| Crystal | Method | ΔBE(O 1s) [eV] | Left-atom Si 2p core level shift [eV] |
|---|---|---|---|
| H₂N-Si-Si(O)-H dimer structure | VASP (PBE, half hole) | -1.64 | 0.38 |